Calculated properties

Within r2SCAN, TlK₂PO₄ (1 0 0) (Imm2, No. 44) (d_slab = 8.5 Å) is found to have a computed Eg^dir of 2.661 eV.
AlPO₄ (P2₁, No. 4) (-1.2% biaxial strain parallel to (001)) was studied in r2SCAN+D3(BJ)-ATM, where its computed Eg^dir equals 6.369 eV.
GaAl2P3 (Imm2) (+2% uniaxial strain along [100]) was studied in GLLB-SC, where its computed Eg^dir equals 2.994 eV.
Rb₃KCl₄F₄ (Amm2, No. 38) (under +5.4% shear between [001] and [100]) was studied in M08-HX, where its computed Eg^dir equals 7.862 eV.
Within mBJ, NaLiZrSe3 (C2/m) (+1.6% biaxial strain in the (001) plane) is found to have a computed Eg^dir of 1.938 eV.
The (001) surface of RbBS3 (P21/c) (5.6 Å film) was studied in r2SCAN+D3(BJ), where its computed Eg^dir equals 2.484 eV.
Within ωB97X, Li₂RbTlTe₂ (P4mm, No. 99) (keeping the CsRbLi₂Te₂ lattice) is found to have a computed Eg^dir of 6.240 eV.
Ga₃InP₄ (Pm, No. 6) was studied in HSE06, where its computed Eg^dir equals 1.833 eV.